DFT results

- ZrNi6Al6 (Immm): r²SCAN nearest neighbours (Ni–Ni) 2.43 Å, nearest neighbours (Ni–Al) 2.44 Å, nearest neighbours (Zr–Al) 2.76 Å
- Au14SnGe (Amm2): r²SCAN nearest neighbours (Au–Ge) 2.90 Å, nearest neighbours (Au–Au) 2.91 Å, nearest neighbours (Au–Sn) 2.91 Å
- monoclinic Ba3Ag4Al2 (C2/m, No. 12): r²SCAN nearest neighbours (Ag–Al) 2.63 Å, nearest neighbours (Ba–Ag) 3.37 Å
- rhombohedral AgAuBi6 (R-3, No. 148): r2SCAN+rVV10 nearest neighbours (Au–Bi) 2.89 Å, nearest neighbours (Ag–Bi) 2.92 Å
- LiBi2IrO6 (P21/c): r²SCAN nearest neighbours (Ir–O) 1.91 Å, nearest neighbours (Li–O) 2.09 Å, nearest neighbours (Bi–O) 2.28 Å
- tetragonal Ba3Pa2O5N2 (I4/mmm, No. 139): r²SCAN nearest neighbours (Pa–N) 2.06 Å, nearest neighbours (Pa–O) 2.23 Å, nearest neighbours (Ba–N) 2.64 Å, nearest neighbours (Ba–O) 3.01 Å
- tetragonal BiOBr (P4/nmm, No. 129): r2SCAN+rVV10 nearest neighbours (Bi–O) 2.32 Å, nearest neighbours (Bi–Br) 3.18 Å
- Ba4IrGa3 (Pmm2): r²SCAN nearest neighbours (Ir–Ga) 2.48 Å, nearest neighbours (Ga–Ga) 2.59 Å, nearest neighbours (Ba–Ir) 3.25 Å, nearest neighbours (Ba–Ga) 3.36 Å
- orthorhombic RbCu2VS4 (Ama2, No. 40): r²SCAN nearest neighbours (V–S) 2.15 Å, nearest neighbours (Cu–S) 2.28 Å, nearest neighbours (Rb–S) 3.40 Å
- LiAcAgGe2 (I-4m2): r²SCAN nearest neighbours (Ge–Ge) 2.51 Å, nearest neighbours (Ag–Ge) 2.67 Å, nearest neighbours (Li–Ge) 2.67 Å, nearest neighbours (Ac–Ge) 3.37 Å
- monoclinic C12H10N4O6 (C2/c, No. 15): r2SCAN+rVV10 nearest neighbours (C–H) 1.08 Å, nearest neighbours (O–N) 1.22 Å, nearest neighbours (C–C) 1.37 Å
- orthorhombic Ba2CaIr4Ge4 (Cmcm, No. 63): r²SCAN nearest neighbours (Ir–Ge) 2.39 Å, nearest neighbours (Ca–Ir) 3.02 Å, nearest neighbours (Ba–Ge) 3.45 Å
- triclinic C16H20CaO12P2 (P-1, No. 2): r2SCAN+rVV10 nearest neighbours (H–O) 0.97 Å, nearest neighbours (H–C) 1.08 Å, nearest neighbours (C–O) 1.23 Å, nearest neighbours (C–C) 1.39 Å, nearest neighbours (P–O) 1.51 Å, nearest neighbours (Ca–O) 2.31 Å
- cubic YCuZnIn (F-43m, No. 216): r²SCAN nearest neighbours (Cu–In) 2.90 Å, nearest neighbours (Y–Cu) 2.90 Å, nearest neighbours (Y–Zn) 2.90 Å
- Y4CAs (C2/c): r2SCAN+rVV10 nearest neighbours (Y–C) 2.47 Å, nearest neighbours (Y–As) 2.78 Å
- monoclinic ScPtZn3 (P21/m, No. 11): r²SCAN nearest neighbours (Pt–Zn) 2.50 Å, nearest neighbours (Zn–Zn) 2.51 Å, nearest neighbours (Sc–Pt) 2.80 Å
- orthorhombic Y7Zn3 (Amm2, No. 38): r²SCAN nearest neighbours (Y–Zn) 2.98 Å, nearest neighbours (Y–Y) 3.27 Å
- trigonal Bi4AuTe7 (P-3m1, No. 164): r2SCAN+rVV10 nearest neighbours (Au–Te) 2.92 Å, nearest neighbours (Bi–Te) 3.05 Å
- Sr2CrO4 (Pna21): r2SCAN+U nearest neighbours (Cr–O) 1.76 Å, nearest neighbours (Sr–O) 2.40 Å
- RbTlCl3 (R-3): r2SCAN+rVV10 nearest neighbours (Tl–Cl) 2.60 Å, nearest neighbours (Rb–Cl) 3.29 Å
- orthorhombic Rb2RhSe2 (Immm, No. 71): r2SCAN+rVV10 nearest neighbours (Rh–Se) 2.47 Å, nearest neighbours (Rb–Se) 3.48 Å
- tetragonal GaMoO4F (P4/nmm, No. 129): r²SCAN nearest neighbours (Mo–O) 1.76 Å, nearest neighbours (Ga–O) 1.93 Å, nearest neighbours (Ga–F) 1.94 Å
- C8H12Li2N2O13 (P21/m): r2SCAN+rVV10 nearest neighbours (O–H) 0.97 Å, nearest neighbours (C–O) 1.23 Å, nearest neighbours (C–N) 1.32 Å, nearest neighbours (Li–O) 1.95 Å
- rhombohedral Bi6AuO12 (R-3, No. 148): r²SCAN nearest neighbours (Au–O) 2.03 Å, nearest neighbours (Bi–O) 2.18 Å